r2SCAN with HSE06 band edges run on X1 phase Y2SiO5, native Si interstitial (remark: further charges may be stable) finished: (-4/-3) transition level above the valence band = 6.02 eV
HSE06 hybrid DFT run on CuZn2GaS4 (I-42m), substitutional Fe impurity at the Zn site finished: (0/+1) donor level above the valence band = 0.12 eV, donor ionization energy (0/+1) = 2.51 eV, acceptor ionization energy (-1/0) = 2.51 eV, (-1/0) acceptor level below the conduction band = 0.12 eV